DFT results

Crystal & Symmetry & Method & Result \\
\hline
AuCuGe₂La₂Zn₄ & Amm2 & HSE12s & cell volume 399.2 Å³; number of atoms in the cell 20 \\
Rh7Ag & Fm-3m & r2SCAN+D3(BJ)-ATM+SOC & cell volume (32 atoms) 448.7 Å³; volume per atom 14.02 Å³ \\